- Ti3Sn7O20 (space group Cmmm): r²SCAN maximum polar-mode LO frequency ωLO 766 cm^-1
- silver tellurite (space group P21/c): r²SCAN maximum polar-mode LO frequency ωLO 699 cm^-1
- PtSnSe (space group P213): r²SCAN maximum polar-mode LO frequency ωLO 207 cm^-1
- Ba2Ta6O15(TeO3)2 (space group C2/m): r²SCAN maximum polar-mode LO frequency ωLO 989 cm^-1
- β-titanium tribromide (space group P63/mcm): r2SCAN+U+rVV10 and HSE06 maximum polar-mode LO frequency ωLO 316 cm^-1
- AgAlGeO4 (space group I-4): r²SCAN maximum polar-mode LO frequency ωLO 924 cm^-1
- perovskite gadolinium chromite: r2SCAN+U and HSE06 maximum polar-mode LO frequency ωLO 713 cm^-1
- Cs4IrO4 (space group C2/m): r2SCAN and HSE06 maximum polar-mode LO frequency ωLO 644 cm^-1
- C4H12AgNS5 (space group Cc): r2SCAN and r2SCAN+rVV10 maximum polar-mode LO frequency ωLO 3151 cm^-1
- BaLu2O4 (space group Pnma): r²SCAN maximum polar-mode LO frequency ωLO 578 cm^-1
- GdRuO4 (space group P-1): r2SCAN and HSE06 maximum polar-mode LO frequency ωLO 777 cm^-1
- GdMoO4Cl (space group C2/m): r2SCAN and HSE06 maximum polar-mode LO frequency ωLO 1000 cm^-1
- CoSeO3·H2O (space group P21/c): r2SCAN+U+rVV10 and HSE06 maximum polar-mode LO frequency ωLO 3612 cm^-1
- HoGaO3 (space group Pnma): r²SCAN maximum polar-mode LO frequency ωLO 662 cm^-1